* tetragonal Ga1 Zn3 (I4/mmm, tetragonal): r2SCAN meta-GGA mean Bader charge (Zn) 0.04 e, mean Bader charge (Ga) -0.12 e
* clinopyroxene MgGeO$_3$, aluminum at the magnesium position (AlMg), Wyckoff 4e, fractional coordinates (0, 0.09, 0.25), defect formation energy minimized over allowed chemical potentials: r2SCAN with HSE06 band edges (remark: further charges may be stable) formation energy with Fermi level at valence band top (charge +1) -2.76 eV
* tetragonal Cu5 Ni1 Pd4 (P4/mmm, tetragonal): r2SCAN with spin–orbit coupling orbital moments (spins along c, Ni) 0.065 μB, orbital moments (spins along a, Ni) 0.063 μB
* rhombohedral Co1 Ru1 Si3 V1 (R3m, rhombohedral), (0001) biaxial strain, ε$_∥$ = +2%, ε$_⊥$ = 0: SevenNet-0 (machine-learned potential) lowest optical phonon at the zone centre (negative if imaginary) 65.91 cm⁻¹